DFT results

Within r²SCAN, BaNi (Cmcm) is found to have a magnetic moment of 0.00 μB/formula unit. Within r2SCANh, CaCdSn2As4 (I-4) is found to have a magnetic moment of 0.00 μB/formula unit. Sr4MnPdO6 (C2/m, #12) was studied in LDA (remark: another spin order may be lower), where its magnetic moment equals 3.90 μB/formula unit. CsFe2Te2 (Cmmm, #65) was studied in r²SCAN (remark: the magnetic order is undecided), where its magnetic moment equals 0.00 μB/formula unit. Within r²SCAN, AgMn2FeS4 (I-42m) is found to have a magnetic moment of 5.00 μB/formula unit. Within r2SCAN+U, CaCe3V4O16 (P-4m2, #115) is found to have a magnetic moment of 2.00 μB/formula unit. Mn3O4Br (P4/nmm) was studied in PBE, where its magnetic moment equals 4.0 μB/formula unit. Within r2SCAN+U, Ni2MnTiO6 (R3, #146) is found to have a magnetic moment of 1.0 μB/formula unit.